DFT results

crystal	space group	functional	remark	result
BaCaBe4P4	Cmmm, orthorhombic	DFT (r2SCAN)	-	unit cell volume 339.8 Å³; number of atoms in the cell 20
AlGa2	Fd-3m, cubic	PET-OMAD-S (machine-learned potential)	-	cell volume V (Z = 8) 435.3 Å³
Li3Tl	Fm-3m, cubic	DFT (r2SCAN)	-	volume of the unit cell 294.2 Å³; number of atoms in the cell 16; volume per atom 18.39 Å³
Hf2PdGa	Fm-3m, cubic	vdW-DF3-opt2	-	cell volume (16 atoms) 288.4 Å³; volume per atom 18.02 Å³
Mo3NiPt2	P21/m	DFT (r2SCAN)	-	volume of the unit cell (12 atoms) 173.3 Å³
YTi3	P63/mmc, hexagonal	DFT (r2SCAN)	-	volume of the unit cell 166.0 Å³; number of atoms in the cell 8
In4GaAs5	Cm	PET-MAD-S 1.6 (machine-learned potential)	-	unit cell volume 546.5 Å³; number of atoms in the cell 20; volume per atom 27.32 Å³
C15 LaIr2	-	BLYP	-	volume of the conventional unit cell 490.1 Å³; number of atoms in the cell 24
NaLi2NbO4	Pc, monoclinic	hybrid DFT (HSE06)	-	cell volume V 203.0 Å³; number of formula units Z 2
La3Pb7	Cmmm, orthorhombic	PET-OMat-S (machine-learned potential)	-	cell volume 629.4 Å³; number of formula units Z 2
strontium bismuth tantalum oxide	I4/mmm, tetragonal	hybrid DFT (HSE06)	-	unit cell volume 375.8 Å³; number of formula units Z 2
Tb7FeI12	R-3, rhombohedral	r²SCAN+rVV10	-	unit cell volume (hexagonal axes) 2185 Å³; number of atoms in the cell 60
Ag3AuCd2O8	P-1, triclinic	DFT (PBEsol)	-	conventional cell volume (14 atoms) 172.9 Å³
Ca6La3AlGa2N3	C2/m, monoclinic	DFT (r2SCAN)	-	unit cell volume (30 atoms) 721.4 Å³
La2Cu	C2/m, monoclinic	DFT (PBEsol)	-	unit-cell volume (12 atoms) 334.9 Å³
NbZn	P4/mmm	WC	-	cell volume V 30.75 Å³; number of formula units Z 1; volume per atom 15.37 Å³
PbSn	R-3m, rhombohedral	PET-OMat-S (machine-learned potential)	-	unit-cell volume (hexagonal axes) 180.8 Å³; number of formula units Z 3
AgCl	P63mc	DFT (PBEsol)	-	unit cell volume (4 atoms) 102.1 Å³
gallium monoselenide	P63/mmc, hexagonal	PBE+D3(BJ)	doubtful	unit cell volume (Z = 2) 98.69 Å³
TaNb2AlB8	P6/mmm, hexagonal	DFT (PBEsol)	-	cell volume V (Z = 1) 107.6 Å³
carbon ditelluride	P42/mnm, tetragonal	HSE06+D3	-	unit cell volume (6 atoms) 242.1 Å³
Ge4SSeTe2	P2/m	DFT (PBE)	-	volume of the unit cell (8 atoms) 193.6 Å³
dimanganese arsenide	P4/nmm, tetragonal	DFT (r2SCAN)	-	conventional cell volume 94.16 Å³; number of formula units Z 2
tetragonal BaTiO3	P4mm	DFT (PBEsol)	-	cell volume 63.27 Å³; number of formula units Z 1